Calculated properties

| Formula | Space group | Functional | Remark | ΔE_mix vs. I4/mmm TaGe2 and I4/mmm TaSi2 [meV/atom] |
|---|---|---|---|---|
| TaSiGe | Fmm2 | LDA | doubtful: it includes the strain energy of another functional's geometry | 19.88 |